monoclinic Mg2Mn3CrS8 in C2/m, no. 12 was studied in r2SCAN, where its site moments (Cr) equals -2.70 μB.

orthorhombic Sc5Bi2Sb2 in Cmce, no. 64 was studied in r2SCAN, where its site moments (Bi) equals -0.05 μB and its site moments (Sb) equals -0.05 μB.

Within r2SCAN, Mn4Co8Al3Ge in R-3m is found to have a site moments (Ge) of -0.05 μB.

Within r2SCAN, hexagonal Ni5Zn in P-62m, no. 189 is found to have a site moments (Zn) of -0.03 μB.

tetragonal Y4ZrAg5 in P4/mmm, no. 123 was studied in r2SCAN, where its site moments (Zr) equals 0.59 μB.

orthorhombic Ca2BiCrO6 in Cmc21, no. 36 was studied in r²SCAN+U, where its site moments (Cr) equals 0.80 μB.

monoclinic Sr2ZnRuO6 in P21/c, no. 14 was studied in r2SCAN, where its site moments (Ru) equals 1.08 μB.

Within r2SCAN, tetragonal CoIrGaAl in P4mm, no. 99 is found to have a site moments (Co) of 0.71 μB and a site moments (Ir) of -0.09 μB.

Within r²SCAN+U, Li2CeLuF8 in I-4 is found to have a site moments (Ce) of 0.94 μB.

Within r2SCAN, monoclinic Na3CeSn2S6 in C2/m, no. 12 is found to have a site moments (Ce) of 0.40 μB and a site moments (Sn) of 0.04 μB.

monoclinic CoPa2S6 in P21/c, no. 14 was studied in r2SCAN, where its site moments (Co) equals 0.92 μB and its site moments (Pa) equals 0.07 μB.

Within r2SCAN, tetragonal Sr2CoScAsO3 in P4/nmm, no. 129 is found to have a site moments (Co) of 0.64 μB.